monoclinic ScBi3Se6 in P2_1/m | r²SCAN + spin-orbit coupling (remark: The undoped crystal's own electrons and holes change the coefficient by 10 μV/K or more up to 10¹⁹ per cm³ at 600 K and up to 10²⁰ at 900 K, and the second set's often at heavier doping and lower temperature too. Those values, of which some even have their sign reversed, hang on the gap, and on giving electrons and holes the same relaxation time. r2SCAN usually makes a gap too narrow. HSE06 gives these bands a gap of 0.56 eV) | relaxation-time-normalized electrical conductivity of the undoped crystal along its most conductive axis at 300 K 0.0021 ×10¹⁸ per Ω m s | relaxation-time-normalized electrical conductivity of the undoped crystal along its most conductive axis at 600 K 0.20 ×10¹⁸ per Ω m s | relaxation-time-normalized electrical conductivity of the undoped crystal along its most conductive axis at 900 K 1.0 ×10¹⁸ per Ω m s | undoped electrical conductivity over relaxation time along the second principal axis at 300 K 0.0011 ×10¹⁸ per Ω m s | undoped electrical conductivity over relaxation time along the second principal axis at 600 K 0.099 ×10¹⁸ per Ω m s | undoped electrical conductivity over relaxation time along the second principal axis at 900 K 0.60 ×10¹⁸ per Ω m s